According to r2SCAN+U, Co2 O15 P5 in P2/c, #13 has a field gradient Vzz (Co) of 11.0 ×10²¹ V/m², a field gradient's asymmetry (Co) of 0.69, a quadrupole coupling size (Co) of 112 MHz and a highest NQR line (Co) of 22.7 MHz.

According to r2SCAN, F2 La2 S1 Se1 in P4mm, #99 has a field gradient Vzz (Se) of -4.84 ×10²¹ V/m², a field gradient's asymmetry (Se) of 0.00, a field gradient Vzz (S) of -2.06 ×10²¹ V/m², a field gradient's asymmetry (S) of 0.00, a quadrupole coupling size (S) of 3.46 MHz and a highest NQR line (S) of 1.73 MHz.

According to r2SCAN, CaCo4P2 in P42/mnm has a field gradient Vzz (Ca) of -1.86 ×10²¹ V/m², a field gradient's asymmetry (Ca) of 0.33, a quadrupole coupling size (Ca) of 1.83 MHz, a highest NQR line (Ca) of 0.388 MHz, a field gradient Vzz (Co) of 2.38 ×10²¹ V/m² and a field gradient's asymmetry (Co) of 0.88.

According to r2SCAN, BaIn₂ZrF₈ (barium indium zirconium fluoride) in P2/m, #10 has a field gradient Vzz (Ba) of 5.88 ×10²¹ V/m², a field gradient's asymmetry (Ba) of 0.73, a quadrupole coupling size (Ba) of 33.6 MHz, a highest NQR line (Ba) of 18.2 MHz, a field gradient Vzz (In) of 6.26 ×10²¹ V/m² and a field gradient's asymmetry (In) of 0.23.

According to r2SCAN, Rb3Na2AgF9 in C2/m has a field gradient Vzz (Na) of -0.17 ×10²¹ V/m², a field gradient's asymmetry (Na) of 0.02, a quadrupole coupling size (Na) of 0.434 MHz, a highest NQR line (Na) of 0.217 MHz, a field gradient Vzz (Ag) of -13.2 ×10²¹ V/m² and a field gradient's asymmetry (Ag) of 0.01.

According to r2SCAN, BiMg₂ZrO₆ (bismuth magnesium zirconium oxide) in R3, #146 has a field gradient Vzz (Bi) of 12.4 ×10²¹ V/m², a field gradient's asymmetry (Bi) of 0.00, a quadrupole coupling size (Bi) of 127 MHz, a highest NQR line (Bi) of 21.1 MHz, a field gradient Vzz (Zr) of 5.99 ×10²¹ V/m² and a field gradient's asymmetry (Zr) of 0.00.

At the r2SCAN level, Co1 Ge2 Ir1 Mn2 Ti2 in P-4m2, #115 shows a field gradient Vzz (Ti) of 1.61 ×10²¹ V/m², a field gradient's asymmetry (Ti) of 0.85, a quadrupole coupling size (Ti) of 9.60 MHz, a highest NQR line (Ti) of 1.90 MHz, a field gradient Vzz (Co) of -0.39 ×10²¹ V/m² and a field gradient's asymmetry (Co) of 0.00.

According to r2SCAN, Na2Cu2PuS4 in C2/m has a field gradient Vzz (Na) of 0.51 ×10²¹ V/m², a field gradient's asymmetry (Na) of 0.44, a quadrupole coupling size (Na) of 1.28 MHz, a highest NQR line (Na) of 0.663 MHz, a field gradient Vzz (Cu) of 0.85 ×10²¹ V/m² and a field gradient's asymmetry (Cu) of 0.78.

At the r2SCAN level, YTiSb (yttrium titanium antimonide) in P4/nmm, #129 shows a field gradient Vzz (Y) of -3.00 ×10²¹ V/m², a field gradient's asymmetry (Y) of 0.00, a field gradient Vzz (Ti) of 0.88 ×10²¹ V/m², a field gradient's asymmetry (Ti) of 0.36, a quadrupole coupling size (Ti) of 5.23 MHz and a highest NQR line (Ti) of 1.11 MHz.

According to r2SCAN, Ca5Rh2Ag in I4/mcm has a field gradient Vzz (Rh) of -3.18 ×10²¹ V/m², a field gradient's asymmetry (Rh) of 0.18, a field gradient Vzz (Ag) of 1.25 ×10²¹ V/m² and a field gradient's asymmetry (Ag) of 0.00.

At the r2SCAN level, Sc₂RuIn₂ intermetallic in I4/mmm, #139 shows a field gradient Vzz (Sc) of 0.96 ×10²¹ V/m², a field gradient's asymmetry (Sc) of 0.00, a quadrupole coupling size (Sc) of 5.11 MHz, a highest NQR line (Sc) of 1.10 MHz, a field gradient Vzz (Ru) of 8.74 ×10²¹ V/m² and a field gradient's asymmetry (Ru) of 0.00.

According to r2SCAN, Nb₃VRu intermetallic in C2/m, #12 has a field gradient Vzz (V) of -0.24 ×10²¹ V/m², a field gradient's asymmetry (V) of 0.40, a quadrupole coupling size (V) of 0.305 MHz, a highest NQR line (V) of 0.064 MHz, a field gradient Vzz (Ru) of 3.81 ×10²¹ V/m² and a field gradient's asymmetry (Ru) of 0.67.

According to r2SCAN, Ca₄LaO(BO₃)₃ (lanthanum calcium oxyborate) in Cm, #8 has a field gradient Vzz (La) of 12.6 ×10²¹ V/m², a field gradient's asymmetry (La) of 0.84, a quadrupole coupling size (La) of 62.8 MHz and a highest NQR line (La) of 12.4 MHz.

According to r2SCAN+rVV10, La₂AuSb (lanthanum gold antimonide) in Cmcm, #63 has a field gradient Vzz (Sb) of 1.32 ×10²¹ V/m², a quadrupole coupling size (Sb) of 17.3 MHz and a highest NQR line (Sb) of 5.08 MHz.

According to r2SCAN, LiSr₃TcO₆ (lithium strontium technetium oxide) in R-3c, #167 has a field gradient Vzz (O) of 4.22 ×10²¹ V/m², a field gradient's asymmetry (O) of 0.08, a quadrupole coupling size (O) of 2.61 MHz and a highest NQR line (O) of 0.782 MHz.

At the r2SCAN level, Sc2MoIr5B2 in P4/mbm shows a field gradient Vzz (Sc) of -0.48 ×10²¹ V/m², a field gradient's asymmetry (Sc) of 0.92, a quadrupole coupling size (Sc) of 2.55 MHz, a highest NQR line (Sc) of 0.497 MHz, a field gradient Vzz (Mo) of -2.43 ×10²¹ V/m² and a field gradient's asymmetry (Mo) of 0.00.

According to r2SCAN, Mn₄GaSnC₂ (manganese gallium tin carbide) in P-6m2, #187 has a field gradient Vzz (Ga) of -10.1 ×10²¹ V/m², a field gradient's asymmetry (Ga) of 0.00, a quadrupole coupling size (Ga) of 41.9 MHz, a highest NQR line (Ga) of 20.9 MHz, a field gradient Vzz (Sn) of -15.1 ×10²¹ V/m² and a field gradient's asymmetry (Sn) of 0.00.

According to r2SCAN+rVV10, C₁₄H₁₀HgN₆S₂ in C2/c, #15 has a field gradient Vzz (S) of -20.2 ×10²¹ V/m², a field gradient's asymmetry (S) of 0.95, a quadrupole coupling size (S) of 33.9 MHz and a highest NQR line (S) of 19.3 MHz.

According to r2SCAN, SrMgTiPt₂ intermetallic in I-4m2, #119 has a field gradient Vzz (Sr) of 3.58 ×10²¹ V/m², a field gradient's asymmetry (Sr) of 0.00, a quadrupole coupling size (Sr) of 26.4 MHz, a highest NQR line (Sr) of 4.41 MHz, a field gradient Vzz (Mg) of 1.17 ×10²¹ V/m² and a field gradient's asymmetry (Mg) of 0.00.

According to r2SCAN, Ca2 O2 P3 Sc4 in I4/mmm, #139 has a field gradient Vzz (Ca) of -2.49 ×10²¹ V/m², a field gradient's asymmetry (Ca) of 0.00, a quadrupole coupling size (Ca) of 2.46 MHz, a highest NQR line (Ca) of 0.527 MHz, a field gradient Vzz (Sc) of -4.98 ×10²¹ V/m² and a field gradient's asymmetry (Sc) of 0.61.

At the r2SCAN+U level, MgMn4O8 in C2/m shows a field gradient Vzz (Mg) of -2.68 ×10²¹ V/m², a field gradient's asymmetry (Mg) of 0.36, a quadrupole coupling size (Mg) of 12.9 MHz and a highest NQR line (Mg) of 3.77 MHz.

According to r2SCAN+rVV10, As1 K1 P2 S6 in P2₁, #4 has a field gradient Vzz (K) of -0.63 ×10²¹ V/m², a field gradient's asymmetry (K) of 0.94, a quadrupole coupling size (K) of 0.912 MHz, a highest NQR line (K) of 0.519 MHz, a field gradient Vzz (As) of -13.6 ×10²¹ V/m² and a field gradient's asymmetry (As) of 0.06.

At the r2SCAN level, Sr2AlPaO6 in P21/c shows a field gradient Vzz (Sr) of -3.79 ×10²¹ V/m², a field gradient's asymmetry (Sr) of 0.46, a quadrupole coupling size (Sr) of 27.9 MHz, a highest NQR line (Sr) of 4.57 MHz, a field gradient Vzz (Al) of -0.10 ×10²¹ V/m² and a field gradient's asymmetry (Al) of 0.75.

According to r2SCAN+rVV10, RbLi₂NbS₄ (rubidium lithium niobium sulfide) in I-42m, #121 has a field gradient Vzz (S) of -1.41 ×10²¹ V/m², a field gradient's asymmetry (S) of 0.14, a quadrupole coupling size (S) of 2.36 MHz and a highest NQR line (S) of 1.18 MHz.